Compound & Theory & Unit cell volume [Å³] & Number of atoms in the cell \\
\hline
CsCl-type NiGa & revTPSS & 23.52 & 2 \\